DFT results

Q: What does r²SCAN+rVV10 give for AlInP2(100) [zincblende (110)] grown on Ba2ZrO4(001)?
A: The ideal work of separation (W_sep) is 0.808 J m-2, the smallest cross-interface atomic separation is 1.73 Å and the interfacial dipole is 2.64 eV.

Task: estimate the DFT-r2SCAN result for cubic YRh4Ag [F-43m] (remark: metallic, and in good metals electrons carry most of the heat).
Answer: K/μ 2.82, longitudinal sound velocity 5.05 km s⁻¹, shear sound velocity 2.48 km s⁻¹, mean sound velocity vm 2.79 km s⁻¹, θ_Debye 325 K and lower limit of lattice thermal conductivity 0.85 W/(m·K)